Calculated properties

With HISS, we obtain for TaHf$_{7}$ [Im-3m] a unit cell volume of 358.8 Å³, a number of formula units Z of 2 and a volume per atom of 22.43 Å³.
Calculations on InHfSeS [R3m] with optB88-vdW yield a unit cell volume (hexagonal axes) of 298.8 Å³ and a number of atoms in the cell of 12.
Calculations on Ta$_{3}$Pb$_{2}$RbO$_{10}$ [Amm2] with r²SCAN yield a unit cell volume (Z = 2) of 479.0 Å³ and a volume per atom of 14.97 Å³.
With LDA, we obtain for Pb$_{4}$C$_{3}$Ge [Pmm2] a unit cell volume (Z = 1) of 163.6 Å³ and a volume per atom of 20.45 Å³.
Calculations on PbSb$_{4}$Te$_{7}$ [P-3m1] with LDA yield a unit cell volume (12 atoms) of 376.7 Å³ and a volume per atom of 31.39 Å³.
Calculations on ZnCdSSe [P-6m2] with PET-MAD-S 1.6 (machine-learned potential) yield a unit cell volume (8 atoms) of 157.3 Å³ and a volume per atom of 19.67 Å³.
Calculations on CO2 [I-42d] with PBE yield a unit cell volume (12 atoms) of 94.08 Å³.
With LDA, we obtain for Sb$_{2}$Ga$_{3}$As$_{5}$ [Cm] (remark: doubtful: the cells may differ in a second way, such as a distortion that only some of them made, so their differences needn't come from the stated change) a unit cell volume (Z = 2) of 479.0 Å³.
With PBE+U, we obtain for Ni$_{2}$As$_{2}$VO$_{8}$ [P2$_{1}$/c] a unit cell volume (Z = 2) of 318.0 Å³ and a volume per atom of 12.23 Å³.
Calculations on ZnRh$_{6}$Sc$_{5}$ [Immm] with r²SCAN yield a unit cell volume (24 atoms) of 381.8 Å³ and a volume per atom of 15.91 Å³.
Calculations on Os$_{2}$U [P6$_{3}$/mmc] with r2SCAN+rVV10 yield a unit cell volume of 206.3 Å³ and a number of atoms in the cell of 12.
Calculations on ZnLu$_{2}$N [Cmcm] with r²SCAN yield a unit cell volume of 275.7 Å³, a number of atoms in the cell of 16 and a volume per atom of 17.23 Å³.
Calculations on Al3SbP2 [P-4m2] with r2SCAN+rVV10 yield a unit cell volume (12 atoms) of 276.1 Å³ and a volume per atom of 23.01 Å³.
Calculations on Pt2Ag5Au5 [Pmmm] with MACE-MPA-0 (machine-learned potential) yield a unit cell volume (12 atoms) of 209.9 Å³.
Calculations on W5Se8 [C2/m] with PBEsol yield a unit cell volume (26 atoms) of 498.2 Å³ and a volume per atom of 19.16 Å³.
Calculations on wurtzite GaP [P63mc] with MS1 yield a unit cell volume (4 atoms) of 82.30 Å³ and a volume per atom of 20.57 Å³.
With B3LYP, we obtain for tetragonal zircon BiVO4 [I41/amd] a unit cell volume of 352.6 Å³ and a number of atoms in the cell of 24.
With r²SCAN, we obtain for stannite copper cadmium tin selenide a unit cell volume (16 atoms) of 393.4 Å³ and a volume per atom of 24.59 Å³.
Calculations on marcasite-type RuSb2 [Pnnm] with RPBE yield a unit cell volume (Z = 2) of 133.6 Å³.
Calculations on hydrogen chloride [Cmc2$_{1}$] with rev-vdW-DF2 yield a unit cell volume (Z = 4) of 150.1 Å³ and a volume per atom of 18.76 Å³.
Calculations on Ni$_{7}$Pt$_{3}$ [Pmm2] with PET-OMat-S (machine-learned potential) yield a unit cell volume of 123.9 Å³, a number of atoms in the cell of 10 and a volume per atom of 12.39 Å³.
With r2SCAN+rVV10, we obtain for Tl$_{2}$TeS$_{3}$ [Pnma] a unit cell volume of 653.3 Å³ and a number of formula units Z of 4.
With vdW-DF3-opt2, we obtain for SnInScSe$_{4}$ [R3m] a unit cell volume (hexagonal axes, 21 atoms) of 534.2 Å³.
With HSE06, we obtain for Zn4GeS6 [I-42d] a unit cell volume (44 atoms) of 917.8 Å³.